First-principles data

We ran DFT (r2SCAN) on rhombohedral Ti₃Sc₅N₈ (R3̄m) and found that its D(E) averaged from about 0.4 eV below to about 0.4 eV above E_F is 0.257 states/eV per atom.

When the neutral Al vacancy (V_Al) in rhombohedral Al₃RhHf₂ (R3̄m) (24-atom cell) is calculated with DFT-LDA, the D(E) averaged from about 0.4 eV below to about 0.4 eV above E_F is 0.813 states/eV per atom.